Computed values

DFT-r2SCAN run on monoclinic Ba3Pd3Zn3GaSi2 (Cm, no. 8) finished: density ρ = 6.119 g/cm3, average distance from each atom to its closest neighbor = 2.704 angstrom, a-axis length = 7.574 angstrom, b lattice parameter = 13.12 angstrom, c-axis length = 6.286 angstrom, β (conventional cell) = 113.7 deg
r²SCAN+rVV10 run on tetragonal Ba2OSe (P4/nmm, no. 129) finished: density ρ = 5.28 g/cm3, decomposition energy ΔEd (compound minus competing phases) = 29 meV/atom, cohesive energy Ec = 5.08 eV atom⁻¹
DFT-r2SCAN run on hexagonal Fe6GaGe (P-6m2, no. 187) finished: density ρ = 8.13 g/cm3, decomposition energy ΔEd (compound minus competing phases) = 37 meV/atom, cohesive energy Ec = 4.40 eV atom⁻¹, density of states at the Fermi level = 0.50 per eV per atom
r²SCAN+rVV10 run on amorphous Hf58Al42 oxynitride with 43% N (remark: a learned potential made the glass) finished: density ρ = 7.628 g/cm3, Young's modulus E = 167.182 GPa, cation coordination number (mean) = 5.220, average bond length = 2.029 angstrom, ΔE_form = -2.617 eV atom⁻¹
DFT-r2SCAN run on hexagonal ZnGeN2 (P-62m, no. 189) finished: density ρ = 5.02 g/cm3, decomposition energy ΔEd (compound minus competing phases) = 165 meV/atom, cohesive energy Ec = 3.90 eV atom⁻¹
DFT-r2SCAN run on tetragonal Ni5Ga2Sb (I4/mmm, no. 139) finished: density ρ = 9.37 g/cm3
revTPSS run on L12 Ni3Al finished: density ρ = 7.77 g/cm3, density of states at the Fermi level = 0.63 per eV per atom; vs experimental value: density = 7.5 g/cm³
r²SCAN+U run on MgFe2AsO4 (C2/c) finished: density ρ = 5.08 g/cm3
HSE06+D3 run on C2Br6Zn (P21/c), at 2 GPa finished: density ρ = 3.995 g/cm3, average distance from each atom to its closest neighbor = 1.932 angstrom, avg. 1NN shell distance (Br site) = 1.935 angstrom
DFT-r2SCAN run on tetragonal FeAlGe (I4mm, no. 107) finished: density ρ = 6.57 g/cm3, decomposition energy ΔEd (compound minus competing phases) = 122 meV/atom, cohesive energy Ec = 4.09 eV atom⁻¹, density of states at the Fermi level = 0.23 per eV per atom
DFT-r2SCAN run on tetragonal HfTaGe (I4/mmm, no. 139) finished: density ρ = 13.12 g/cm3, average distance from each atom to its closest neighbor = 2.752 angstrom, a-axis length = 3.855 angstrom, c-axis length = 14.72 angstrom, mean Hf-site bond distance (CN = 5) = 2.786 angstrom
DFT-r2SCAN run on orthorhombic Sr2Ga (Pnma, no. 62) finished: density ρ = 3.78 g/cm3, decomposition energy ΔEd (compound minus competing phases) = 36 meV/atom, cohesive energy Ec = 2.45 eV atom⁻¹, density of states at the Fermi level = 0.50 per eV per atom
r²SCAN+U run on orthorhombic MnGaF5 (Immm, no. 71) finished: density ρ = 3.97 g/cm3; vs experimental value: MnGaF5 (α, MnCrF5 type, Cmmm): density = 4.09 g/cm³ (297 K)
DFT-r2SCAN run on monoclinic Lu2O2(SO4) (C2/c, no. 15) finished: density ρ = 7.87 g/cm3, decomposition energy ΔEd (compound minus competing phases) = -12 meV/atom, cohesive energy Ec = 6.07 eV atom⁻¹
r²SCAN+rVV10 run on silicon lanthanum zirconium oxide glass (Si0.69La0.25Zr0.06O1.875) (remark: a learned potential made the glass) finished: density ρ = 3.62 g/cm3
r²SCANh run on monoclinic TbSnO3Cl (C2/m, no. 12) finished: density ρ = 6.18 g/cm3, decomposition energy ΔEd (compound minus competing phases) = 35 meV/atom
r²SCAN+rVV10 run on silicon phosphorus lithium zirconium oxide glass (Si0.68P0.15Li0.09Zr0.08O1.94) (remark: a learned potential made the glass) finished: density ρ = 2.508 g/cm3, Young's modulus E = 65.598 GPa, cation coordination number (mean) = 4.099, average bond length = 1.685 angstrom, ΔE_form = -2.886 eV atom⁻¹
DFT-r2SCAN run on NaCl-type LiH finished: density ρ = 0.82 g/cm3, cohesive energy Ec = 2.42 eV atom⁻¹; vs experimental value: density = 0.78 g/cm³ (288 to 293 K), cohesive energy = 467.56 kJ/mol (standard enthalpy of atomisation at 298 K)
r²SCAN+rVV10 run on monoclinic ordered Zr1.5Ti0.5In2Si3Te (P21/m, no. 11) finished: density ρ = 6.16 g/cm3, cohesive energy Ec = 4.77 eV atom⁻¹, density of states at the Fermi level = 0.29 per eV per atom
DFT-r2SCAN run on rhombohedral V9Cr3Cu3Ga4SiC4 (R3, no. 146) finished: density ρ = 6.95 g/cm3, cohesive energy Ec = 4.95 eV atom⁻¹, density of states at the Fermi level = 0.369 per eV per atom
DFT-PBEsol run on hexagonal LaC6 (P63/mmc, no. 194) finished: density ρ = 4.58 g/cm3, decomposition energy ΔEd (compound minus competing phases) = -26 meV/atom, density of states at the Fermi level = 0.22 per eV per atom
DFT-r2SCAN run on hexagonal Co6Ge2P (P-62m, no. 189) finished: density ρ = 8.53 g/cm3
r²SCAN+rVV10 run on aluminum niobium hafnium oxide glass (Al0.61Nb0.22Hf0.17O1.805) (remark: a learned potential made the glass) finished: density ρ = 4.847 g/cm3, Young's modulus E = 135.871 GPa, cation coordination number (mean) = 5.088, average bond length = 1.912 angstrom, ΔE_form = -3.207 eV atom⁻¹
DFT-r2SCAN run on D019 Mn3Ga (P63/mmc, no. 194) finished: density ρ = 6.70 g/cm3, decomposition energy ΔEd (compound minus competing phases) = 19 meV/atom, cohesive energy Ec = 3.28 eV atom⁻¹, density of states at the Fermi level = 0.59 per eV per atom; vs experimental value: Mn3Ga (tetragonal, I4/mmm): density = 7.184 g/cm³ (300 K, from X-ray cell)
DFT-r2SCAN run on triclinic TlIn6O9F3 (P1, no. 1) finished: density ρ = 7.42 g/cm3, decomposition energy ΔEd (compound minus competing phases) = 29 meV/atom, cohesive energy Ec = 4.25 eV atom⁻¹
DFT-r2SCAN run on TaIr2 (Cmcm) finished: density ρ = 20.41 g/cm3, cohesive energy Ec = 7.94 eV atom⁻¹, density of states at the Fermi level = 0.54 per eV per atom
DFT-r2SCAN run on orthorhombic Ba6Zn5 (Immm, no. 71) finished: density ρ = 4.69 g/cm3
DFT-r2SCAN run on cubic BaSrSmSbO6 (F-43m, no. 216) finished: density ρ = 6.44 g/cm3, decomposition energy ΔEd (compound minus competing phases) = 39 meV/atom
DFT-r2SCAN run on LiAgTa2Se6 (R3) finished: density ρ = 6.937 g/cm3, average distance from each atom to its closest neighbor = 2.481 angstrom, a-axis length = 6.666 angstrom, c-axis length = 17.74 angstrom, avg. 1NN shell distance (Se site) = 2.642 angstrom
r²SCAN+rVV10 run on InAlP2 (P-4m2) finished: density ρ = 3.71 g/cm3, decomposition energy ΔEd (compound minus competing phases) = 19 meV/atom, cohesive energy Ec = 3.89 eV atom⁻¹
r²SCAN+rVV10 run on amorphous Si55K23Mg22 oxide (remark: a learned potential made the glass) finished: density ρ = 2.440 g/cm3, Young's modulus E = 57.365 GPa, cation coordination number (mean) = 4.823, average bond length = 2.131 angstrom, ΔE_form = -2.886 eV atom⁻¹
DFT-r2SCAN run on glassy Co-Cr-Si (20 at.% Cr and 18 at.% Si, balance Co) (remark: a learned potential made the glass) finished: density ρ = 7.539 g/cm3, average CN = 12.573, average bond length = 2.540 angstrom, ΔE_form = 0.036 eV atom⁻¹